{"compound": "lithium nickel oxide", "space_group": "P2/c, No. 13", "method": "r2SCAN", "volume of the conventional unit cell (Z = 4) [Å³]": 133.3}
{"compound": "AgCu2SbO4", "space_group": "P-1", "method": "r2SCAN+rVV10", "cell volume (80 atoms) [Å³]": 1103, "volume per atom [Å³]": 13.79}
{"compound": "Ag2SiSe3", "space_group": "Cc, No. 9", "method": "r2SCAN", "unit cell volume [Å³]": 573.1, "number of formula units Z": 4, "volume per atom [Å³]": 23.88}
{"compound": "LaRuGe2", "space_group": "R-3m", "method": "HSE06", "cell volume (hexagonal axes, 12 atoms) [Å³]": 242.6}